Simulation summary

YZn$_{11}$ in I4$_1$/amd by r2SCAN => mean Bader basin volume V$_{Bader}$ of Y 16.9 Å3, mean Bader basin volume V$_{Bader}$ of Zn 15.1 Å3
RbTmS2 in R-3m, electrons by r2SCAN+SOC => thermoelectric power at 300 K and a carrier density of 1e+18 cm⁻³ -528 μV/K, thermoelectric power at 300 K and a carrier density of 1e+19 cm⁻³ -331 μV/K, thermoelectric power at 300 K and a carrier density of 1e+20 cm⁻³ -150 μV/K, thermoelectric power at 300 K and a carrier density of 1e+21 cm⁻³ -41 μV/K
Hf$_2$MnRu in P4/mmm by r2SCAN => max. atomic-sphere spin moment m$_s$ 2.81 μB
Sc$_5$AgSeS$_7$ in R3m by HSE06 => cell volume per atom 23 Å³/atom
LiNbS$_3$ in Amm2 by HSE06 => theoretical VBM–CBM gap 0.8 eV
Ca2Mn2N3 in C2/m by r2SCAN => formation energy from the elements -0.9 eV atom⁻¹
Rb$_2$Pd$_2$Hg in R$\bar{3}$m by r2SCAN+rVV10 => real relative permittivity (n² − k²) at 633 nm -2.0, imaginary permittivity ε″ at 633 nm 3.7
Fr$_2$TcCl$_6$ in Fm$\bar{3}$m by r2SCAN+rVV10 => average vibrational frequency of the francium atoms 46 1/cm, average vibrational frequency of the technetium atoms 191 1/cm, average vibrational frequency of the chlorine atoms 174 1/cm
Fe4O3F5 in Cmcm, at 300 K by r2SCAN+U => lattice thermal conductivity κ$_L$ of an individual 100 nm crystallite along the a axis 4.6 W m-1 K-1, single-grain lattice thermal conductivity κ$_l$ (b axis, 100 nm grain) 6.2 W m-1 K-1, single-grain lattice thermal conductivity κ$_l$ (c axis, 100 nm grain) 5.4 W m-1 K-1
Mn$_2$PtBr$_8$ in C2/m by r2SCAN+U+rVV10 => electron effective mass 13.00 m_e
K$_2$ScH$_5$ in P4/mmm, on the lattice of K2AlH5 by HSE06+BSE => binding energy of the lowest Q = 0 exciton 1.547 eV, lowest dipole-allowed exciton energy 1.922 eV
BiMnO3 in P63cm by r2SCAN+rVV10 => magnetisation μ₀M with spins free to rotate 0.00 T, net magnetisation per magnetic atom with non-collinear spins allowed 0.00 μB
ordered Ta$_{1.5}$Nb$_{0.5}$GaC in P3m1 by r2SCAN => reflectance trough wavelength 520 nm, reflectivity at the dip 46 %
Si$_3$C in P3m1, at 9 GPa by GFN1-xTB (tight binding) => density of electronic states g(E) within roughly 0.4 eV on either side of the Fermi level 0.361 states/eV per atom
Sc$_3$MgAu$_4$ in R$\bar{3}$m by r2SCAN => cell volume per atom 19 Å³/atom
HgGa$_4$P$_4$Se in R3m, Hg monovacancy, in the growth that favours it most by r2SCAN with HSE06 band edges (remark: further charges may be stable) => E$_{form}$ (E$_F$ at midgap) 0.35 eV